{"compound": "Cu2MgSnS4 (copper magnesium tin sulfide)", "space_group": "I-42m", "method": "HSEsol", "magnetic moment [μB/formula unit]": 0.00}
{"compound": "Li2HfO3 (lithium hafnate)", "space_group": "C2/c", "method": "r2SCAN", "magnetic moment [μB/formula unit]": 0.00}
{"compound": "La2C3", "space_group": "I-43d", "method": "r2SCAN", "magnetic moment [μB/formula unit]": 0.00}
{"compound": "KBa2Mg2Mn3As5", "space_group": "P4/nmm", "method": "r2SCAN+rVV10", "magnetic moment [μB/formula unit]": 0.00}
{"compound": "MnAl2TeO8", "space_group": "Cmmm", "method": "r2SCAN+U", "magnetic moment [μB/formula unit]": 0.00}
{"compound": "Fe6IrSn", "space_group": "C2/m", "method": "r2SCAN", "remark": "another spin order may be lower", "magnetic moment [μB/formula unit]": 17.52}
{"compound": "Zn2Si5O12", "space_group": "C2", "method": "r2SCAN+rVV10", "magnetic moment [μB/formula unit]": 0.00}
{"compound": "PdFeCu3Ni2", "space_group": "P1", "method": "PBEsol", "remark": "another spin order may be lower", "magnetic moment [μB/formula unit]": 3.83}
{"compound": "GdScV2Ge2", "space_group": "I4mm", "method": "r2SCAN", "remark": "the magnetic order is undecided", "magnetic moment [μB/formula unit]": 7.34}
{"compound": "BaMg2", "space_group": "Fd-3m", "method": "r2SCAN+rVV10", "magnetic moment [μB/formula unit]": 0.00}
{"compound": "LaIr2BeB", "space_group": "Fdd2", "method": "PBE", "magnetic moment [μB/formula unit]": 0.00}
{"compound": "Sc2Hf2N3", "space_group": "C2/m", "method": "r2SCAN+rVV10", "magnetic moment [μB/formula unit]": 0.00}
{"compound": "Hf6TiN8", "space_group": "P6_3mc", "method": "r2SCAN", "magnetic moment [μB/formula unit]": 0.00}
{"compound": "Cu3(SeO3)2F2", "space_group": "C2/m", "method": "r2SCAN+U+rVV10", "magnetic moment [μB/formula unit]": 0.00}
{"compound": "LaSiTe3", "space_group": "R-3", "method": "r2SCAN", "magnetic moment [μB/formula unit]": 0.00}
{"compound": "AcCuSO6", "space_group": "P312", "method": "r2SCAN+rVV10", "remark": "another spin order may be lower", "magnetic moment [μB/formula unit]": 2.00}